Calculated properties

1. HfSi/ZnS(110) stack: r2SCAN with HSE06 band edges (remark: this method failed a lab check: a barrier's change between two contacts on one III–V crystal; this method failed a lab check: a barrier's change between two nitrides or other such compounds on Si or Ge) Schottky barrier height for electrons 0.241 eV, Schottky barrier height for holes 3.12 eV
2. Li4Al3Ge3O12Br in P-43n: DFT (r2SCAN) Vzz(O) 8.78 ×10²¹ V/m², asymmetry parameter η of the O EFG tensor 0.50, abs(CQ) for O 5.43 MHz, highest ν_NQR(O) 1.56 MHz, Vzz(Br) 0.00 ×10²¹ V/m²
3. Sr2GeSe4 in Ama2: DFT (r2SCAN) powder d_eff 20.3 pm/V, maximum SHG coefficient d for parallel pump and harmonic polarizations 31.2 pm/V, Miller's rule coefficient Δ 0.218 pm/V
4. TiTeSe2 in Pm, +2.4% uniaxial strain parallel to [100]: r2SCAN+D3(BJ) longest center-to-vertex distance in the Ti coordination polyhedron 3.160 Å, avg. transverse strain εT -0.330 %
5. AcMgIO6 in P312: r2SCAN shifted to the HSE06 gap long-wavelength refractive index 1.81, ion-clamped dielectric constant 3.27, n at 589 nm 1.83, long-wavelength Δn 0.006, Δn at 589 nm 0.006, νd 48
6. Pb5CdSeTe5 in P3m1, (0001)-plane biaxial strain: -0.8%: PET-OMAD-S (machine-learned potential) energy relative to the unstrained structure 0.591 meV/atom, mean biaxial stress (tension positive) -0.373 GPa
7. TbCo2Si2 in I4/mmm: DFT (r2SCAN) Vzz(Co) -3.90 ×10²¹ V/m², asymmetry parameter η of the Co EFG tensor 0.00, abs(CQ) for Co 39.6 MHz, highest ν_NQR(Co) 8.50 MHz, Vzz(Si) 2.20 ×10²¹ V/m², asymmetry parameter η of the Si EFG tensor 0.00
8. rock-salt NpP: DFT (r2SCAN) neptunium 6d density of states at the Fermi energy per eV per neptunium atom 0.23, neptunium 5f density of states at the Fermi energy per eV per neptunium atom 0.38, phosphorus 3p density of states at the Fermi energy per eV per phosphorus atom 0.066
9. Ga0.867B0.133N in P63mc, random alloy: hybrid DFT (HSE06) theoretical band gap including spin-orbit coupling 3.22 eV
10. Ca3Zn2Al4 in C2/m: DFT (r2SCAN) avg. Bader charge (Ca) 1.32 e, avg. Bader charge (Zn) -1.16 e, avg. Bader charge (Al) -0.41 e
11. Sr2Pd5Zn4 in Fmmm: DFT (r2SCAN) reflectance at 450 nm 52 %, reflectance at 550 nm 58 %, reflectance at 633 nm 58 %, reflectance at 650 nm 59 %
12. RbNa3Ga4Se6 in C2/m: hybrid DFT (HSE06) theoretical Eg^dir 2.11 eV, theoretical band gap including spin-orbit coupling 2.07 eV
13. Fe2MnPd in Fm-3m, at 20 GPa: DFT (r2SCAN) (remark: doubtful) V/N 12 A^3/atom
14. CsCaPuF6 in Imma: r2SCAN+U formation enthalpy -3.8 eV atom⁻¹
15. Fm-3m Rh2P(110) on F-43m GaN(110): r2SCAN+rVV10 with HSE06 band edges (remark: this method failed a lab check: a barrier's change between two metals on one substrate) Schottky barrier height for electrons 1.22 eV, Schottky barrier height for holes 1.78 eV
16. CaCo4Sn6 in I-42m: DFT (r2SCAN) ωp 2.52 eV, √⟨v_F²⟩ 3.30 ×10⁵ m/s, ρλ 28.3 ×10⁻¹⁶ Ω m², minimum plasma energy ħω_p 1.98 eV, plasma frequency along the direction where it is highest 2.74 eV, ρ0λ along the best axis 24.4 ×10⁻¹⁶ Ω m²
17. TlSrCl3 in Cmcm: hybrid DFT (HSE06) theoretical Eg 4.9 eV
18. Ca5P8 in C2/m: r2SCAN + SOC undoped Seebeck coefficient α at 900 K (scattering rate ∝ DOS) -396 μV/K
19. Tl2ZnBr8 in C2/m: hybrid DFT (HSE06) theoretical Eg 2.3 eV
20. SnO2 in R-3m: r2SCAN+D3(BJ) volumetric mass density 6.409 g/cc, mean distance to the closest neighbouring atom 2.094 Å, lattice constant a 3.202 Å, c-axis length 39.58 Å, average of the 3 shortest interatomic distances from the O site 2.094 Å; vs observed: SnO2 (tetragonal, P42/mnm): density 7 g/cm³
21. Pb2HoAl3O8 in Pn-3m: hybrid DFT (HSE06) (remark: 4f levels left out) theoretical Eg 4.1 eV
22. La2PdPtGe4 in Amm2: DFT (r2SCAN) total DOS at the Fermi energy calculated with SOC 0.33 per eV per atom
23. TiTaNiPd in P4mm: DFT (r2SCAN) V/N 15 A^3/atom
24. AlB2-type MgB2 in P6/mmm: hybrid DFT (HSE06) θ_Debye 1066 K; vs observed: Debye temperature 750 K (AlB2 type, calorimetric, specific heat)
25. NaTlBeCl4 in P21/m: r2SCAN+rVV10 energy above hull (E_hull) 7 meV/atom, cohesive energy per atom 3.52 eV atom⁻¹, volumetric mass density 3.78 g/cc, formation energy per atom including spin-orbit coupling -1.690 eV atom⁻¹
26. amorphous Si0.59Al0.25La0.16O1.15N0.43: r2SCAN+rVV10 (remark: a learned potential made the glass) average Born effective charge of Al 2.70 e, average Born effective charge of La 3.98 e, average Born effective charge of N -2.26 e, average Born effective charge of O -1.93 e, average Born effective charge of Si 3.20 e
27. C12H25NO5 in P1: r2SCAN+rVV10 avg. Bader vol. (C) 7.6 Å^3, avg. Bader vol. (H) 5.7 Å^3, avg. Bader vol. (O) 16.7 Å^3, avg. Bader vol. (N) 11.9 Å^3
28. Ni2InSn in Pmm2, point defect Sn_In^0 (next to 1 In, 6 Ni and 2 Sn), 24-atom cell, chemical potentials of the pure elements: r2SCAN+SOC E_form 0.1 eV
29. V2RuGe in Ama2: DFT (r2SCAN) N(EF) 0.56 per eV per atom
30. Pd4Pt2Au in C2/m: DFT (r2SCAN) C11 271 GPa, C12 184 GPa, C13 156 GPa, C22 223 GPa, C23 170 GPa, C33 246 GPa
31. cubic ZnTe(110)/orthorhombic SrZnO2(001) interface, coincidence cell 2: r2SCAN+rVV10 interfacial work of separation 1.19 J/m², shortest film–substrate distance 1.97 Å, interface dipole 1.26 eV
32. CdZn2STe2 in C222: SOGGA formation enthalpy -0.3 eV atom⁻¹